DFT results

## VFeRbSe3 (space group P2_1/m)
r2SCAN results
heat of formation: -1.0 eV/atom

## NiMnLa2Ge4 (space group Amm2)
r2SCAN results
PDOS(EF) of lanthanum 5d orbitals per eV per atom of La: 0.43
PDOS(EF) of lanthanum 4f orbitals per eV per atom of La: 0.10
PDOS(EF) of manganese 3d orbitals per eV per atom of Mn: 0.79
PDOS(EF) of nickel 3d orbitals per eV per atom of Ni: 0.54
PDOS(EF) of germanium 4s orbitals per eV per atom of Ge: 0.048
PDOS(EF) of germanium 4p orbitals per eV per atom of Ge: 0.27